Computed values

Q: What does r²SCAN give for In2PtTi (space group Cmcm, no. 63)?
A: The indium 5p occupation number per atom is 2.3 and the occupied In 5p band center relative to the Fermi level is -3.64 eV.

Q: What does HSE give for a silicon vacancy (VSi) in ZrSi2O6 (space group C2/c, no. 15)?
A: The E(0/2−) - E_VBM is 2.76 eV, the E_CBM - E(0/2−) is 4.02 eV, the E(2−/4−) - E_VBM is 4.66 eV and the E_CBM - E(2−/4−) is 2.12 eV.

Q: What does WC give for CoNi2Zn (space group P4/mmm)?
A: The formation enthalpy is -0.1 eV per atom.

Q: What does r2SCAN+rVV10 give for Ba2Bi3Sb2 (space group C2/m)?
A: The closest Bi–Sb contact distance is 3.05 Å, the Bi–Bi nearest-neighbor distance is 3.28 Å and the closest Ba–Sb contact distance is 3.60 Å.

Task: estimate the GGA-PBEsol result for Ca5Si2Sb (space group I4/mcm, no. 140).
Answer: calculated bandgap energy 0.0 eV

Task: estimate the r2SCAN+rVV10 with HSE06 band edges result for CuInTe2(110) [I-42d] on an InAs(110) [F-43m] substrate.
Answer: valence band discontinuity ΔEv (positive if higher in CuInTe2) 0.18 eV

Task: estimate the r²SCAN result for ordered Ba0.5Sr0.5CuSeF (space group P4mm, no. 99).
Answer: αe 1.35, e⁻ polaron binding energy 39 meV, conduction-band polaron mass 0.39 mₑ, dimensionless Fröhlich hole–phonon coupling constant 3.14 and hole polaron stabilization energy 97 meV

Q: What does r2SCAN+rVV10 give for SnInICl2 (space group P1, no. 1)?
A: The calculated minimum direct band gap is 2.46 eV and the calculated SOC-corrected band gap is 2.09 eV.

Task: estimate the rev-vdW-DF2 result for Cu5Zn4In (space group P4/mmm).
Answer: mean density of states in a window of roughly ±0.2 eV centred on EF 0.227 states/eV per atom

Q: What does r²SCAN give for Sc2SrO2 (space group P4/nmm, no. 129)?
A: The crystallographic density Dx is 3.45 g/cm^3, the energy above the convex hull of competing phases is 76 meV per atom, the energy of cohesion is 5.60 eV per atom and the density of states at the Fermi level is 0.41 per eV per atom.

Task: estimate the PET-MAD-S 1.6 (machine-learned potential) result for ordered Mg0.5Zn0.5TlF3 (space group P4/mmm, no. 123).
Answer: elastic stiffness constant C44 39.15 GPa and ν (Hill average) 0.297

Task: estimate the r²SCAN result for ordered PdTe0.5Se0.5 (space group P-6m2, no. 187).
Answer: crystallographic density Dx 8.66 g/cm^3, energy above the convex hull of competing phases 65 meV per atom, energy of cohesion 3.57 eV per atom and density of states at the Fermi level 0.53 per eV per atom